- ZrGe2O6 (C222): GGA-PBEsol cell volume V (18 atoms) 351.0 Å³
- Bi4O5Se (C2/m): GGA-PBEsol unit-cell volume (Z = 4) 704.0 Å³
- VMoO5 (I4mm): GGA-PBE cell volume V 235.0 Å³, number of formula units Z 2
- KTlAl2F8 (Cmmm): PET-MAD-S 1.6 (machine-learned potential) volume of the unit cell (24 atoms) 319.9 Å³, volume per atom 13.33 Å³
- BaMn2BiSb (Cmcm): r²SCAN volume of the unit cell (20 atoms) 581.6 Å³
- RbMoTeO6 (P312): r²SCAN volume of the unit cell (Z = 1) 152.1 Å³
- RbTlF2 (Amm2): PET-MAD-S 1.6 (machine-learned potential) volume of the unit cell (8 atoms) 182.5 Å³
- Zr2Co2Au (Immm): PET-OMat-S (machine-learned potential) unit cell volume (Z = 2) 165.4 Å³
- Ti3WSi8 (Amm2): r²SCAN cell volume V 337.8 Å³, number of atoms in the cell 24
- Hg3SeTe2 (P3m1): optB88-vdW cell volume V (6 atoms) 207.3 Å³
- Sr2Ag2SeTeF2 (Cmm2): GGA-PBEsol unit cell volume 990.4 Å³, number of formula units Z 6
- Ta2AlC MAX phase (P63/mmc): r²SCAN unit-cell volume (8 atoms) 114.2 Å³
- SrCdZnAs2 (P3m1): GGA-PBEsol unit cell volume (Z = 1) 117.5 Å³
- Ti2Nb2N3 (C2/m): MACE-MPA-0 (machine-learned potential) unit cell volume (14 atoms) 158.6 Å³
- SiAsCl2 (C2/m): r2SCAN+D4 conventional cell volume (Z = 4) 420.8 Å³
- MgPb5Se6 (R32): LAK unit cell volume (hexagonal axes, Z = 3) 1285 Å³, volume per atom 35.69 Å³
- Ba4RhIr2O10 (Cmc2_1): r²SCAN unit cell volume 1013 Å³, number of atoms in the cell 68
- K2Ba2BiSb (P-4m2): DFT-LDA unit cell volume 530.0 Å³, number of formula units Z 2, volume per atom 44.17 Å³
- Ba4MgAl (P4/mmm): GGA-PBEsol unit cell volume (6 atoms) 262.6 Å³, volume per atom 43.77 Å³
- K2NiF4-type Ba2ZrO4: HSE conventional cell volume 235.3 Å³, number of formula units Z 2
- CaZrP2 (R-3m): r²SCAN volume of the unit cell (hexagonal axes, 12 atoms) 255.4 Å³
- NaNbO3 (P4mm): HSE unit cell volume 61.65 Å³, number of atoms in the cell 5, volume per atom 12.33 Å³
- PbSn4S5 (I4/mmm): GGA-PBEsol unit-cell volume (20 atoms) 482.2 Å³
- CsHF (C2/m): r²SCAN (remark: doubtful) cell volume (12 atoms) 282.6 Å³
- KTl2BS3 (P2_1/m): r2SCAN+rVV10 unit-cell volume 346.1 Å³, number of formula units Z 2, volume per atom 24.72 Å³
- NaLiGa2S4 (I-4): r2SCAN+rVV10 unit cell volume 340.8 Å³, number of formula units Z 2, volume per atom 21.30 Å³
- cubic BAs: r²SCAN volume of the conventional unit cell 109.5 Å³, number of atoms in the cell 8
- AgBi3S5 (C2/m): r²SCAN unit cell volume (Z = 4) 901.1 Å³
- Mo2Ni6Rh (C2/m): r²SCAN cell volume (Z = 2) 213.1 Å³, volume per atom 11.84 Å³
- Zr3Ti3N (P1): r²SCAN unit cell volume 126.5 Å³, number of formula units Z 1
- Y2Pt2Cu (Immm): r²SCAN unit cell volume (10 atoms) 200.8 Å³
- body-centered cubic Mo: LAK unit cell volume 32.65 Å³, number of atoms in the cell 2